Compound  Symmetry  Case  Functional  Lattice thermal conductivity within one 100 nm grain (a) [W/(m K)]  Lattice thermal conductivity within one 100 nm grain (b) [W/(m K)]  Lattice thermal conductivity within one 100 nm grain (c) [W/(m K)]
RbYbO2  R-3m  at 600 K  DFT (r2SCAN)  4.2  4.2  2.0